Calculated properties

Task: estimate the r²SCAN result for Tl2AuNbO4 in Amm2.
Answer: cell volume V (Z = 2) 264.6 Å³

Q: What does r²SCAN give for Sr2CuAu4Zn3 in P-4m2?
A: The cell volume V (Z = 1) is 209.5 Å³.

Q: What does r2SCAN+rVV10 give for barium selenide in Cmcm?
A: The cell volume V is 511.8 Å³ and the number of formula units Z is 8.

Q: What does GGA-PBEsol give for Pd3PtNi4Ge2Ti2 in I4mm?
A: The cell volume V (24 atoms) is 328.2 Å³.

Q: What does r²SCAN give for delta′-dititanium nitride?
A: The cell volume V (12 atoms) is 150.8 Å³.

Task: estimate the r²SCAN result for Ta2NbW5 in Cmmm.
Answer: cell volume V 529.1 Å³, number of atoms in the cell 32 and volume per atom 16.53 Å³

Q: What does r2SCAN+rVV10 give for Pd5As3 in Pnma?
A: The cell volume V (32 atoms) is 512.0 Å³.

Q: What does DFT-LDA give for Zr6ZnSn in Pm-3?
A: The cell volume V (Z = 1) is 162.5 Å³.

Q: What does PET-OMat-S (machine-learned potential) give for LaCo2Ga2B in P4/mmm?
A: The cell volume V is 91.79 Å³ and the number of atoms in the cell is 6.

Task: estimate the r²SCAN result for lithium ditungstate in P-1.
Answer: cell volume V (22 atoms) 271.9 Å³ and volume per atom 12.36 Å³

Task: estimate the GGA-PBEsol result for Zr3Cu4Ge2 in P-62m.
Answer: cell volume V (9 atoms) 139.2 Å³ and volume per atom 15.47 Å³

Task: estimate the r2SCAN+U result for RbTlNpF6 in P-31c.
Answer: cell volume V (Z = 2) 378.5 Å³

Q: What does r²SCAN give for K2Sr8Si3S5 in Fmm2?
A: The cell volume V is 2171 Å³ and the number of formula units Z is 4.

Task: estimate the HISS result for SrCaOTe in P63mc.
Answer: cell volume V (8 atoms) 224.2 Å³

Task: estimate the MACE-MPA-0 (machine-learned potential) result for Zr3Ti2Al3 in C2.
Answer: cell volume V 301.8 Å³ and number of formula units Z 2

Task: estimate the r2SCAN+rVV10 result for LiZrON in Pmmn.
Answer: cell volume V 86.64 Å³ and number of formula units Z 2

Task: estimate the vdW-DF3-opt2 result for indium niobate in P2/c.
Answer: cell volume V (12 atoms) 146.3 Å³

Q: What does r²SCAN give for ZnBeSi2N4 in I-4?
A: The cell volume V is 148.5 Å³ and the number of atoms in the cell is 16.

Task: estimate the GGA-PBEsol result for Sc2Hf2TaSi3 in Cmcm.
Answer: cell volume V 557.8 Å³ and number of atoms in the cell 32

Q: What does r2SCAN+SOC give for Ru2SiGe in P21?
A: The cell volume V (8 atoms) is 109.3 Å³.

Q: What does HSE give for RbKCaH4 in I4mm?
A: The cell volume V (Z = 2) is 288.0 Å³.

Task: estimate the GGA-PBE result for HfWC2 in P4/mmm.
Answer: cell volume V 45.40 Å³ and number of formula units Z 1

Q: What does r2SCAN+rVV10 give for VMoS4F in P1?
A: The cell volume V is 1253 Å³, the number of atoms in the cell is 70 and the volume per atom is 17.90 Å³.

Task: estimate the r2SCAN+D3(BJ) result for ZnCdAt4 in P2221.
Answer: cell volume V 504.0 Å³ and number of formula units Z 2

Q: What does r2SCAN+rVV10 give for PdGaSn in F-43m?
A: The cell volume V is 236.5 Å³ and the number of atoms in the cell is 12.

Q: What does PET-MAD-S 1.6 (machine-learned potential) give for Cd2SeTe in P-3m1?
A: The cell volume V is 305.8 Å³ and the number of formula units Z is 3.

Q: What does GGA-PBEsol give for SnPb3STe3 in Pmm2?
A: The cell volume V is 251.7 Å³, the number of formula units Z is 1 and the volume per atom is 31.46 Å³.

Task: estimate the GGA-PBEsol result for Mg8NiRh3 in C2/m.
Answer: cell volume V (Z = 2) 402.7 Å³

Task: estimate the HSE result for Pb4Ga4GeS12 in P-421c.
Answer: cell volume V 1023 Å³ and number of formula units Z 2

Q: What does DFT-LDA give for MnBi2P2I2 in R-3m?
A: The cell volume V (hexagonal axes, Z = 3) is 537.8 Å³.

Q: What does GGA-PBEsol give for Ga4AsSb3 in Pmm2?
A: The cell volume V (8 atoms) is 216.1 Å³ and the volume per atom is 27.01 Å³.

Task: estimate the GGA-PBE result for LiAuS in Fddd.
Answer: cell volume V (48 atoms) 935.0 Å³